{"formula": "C6H14S2Te", "sg": "P-1", "xc": "r2SCAN+rVV10", "splitting of the top two valence bands [eV]": 0.02}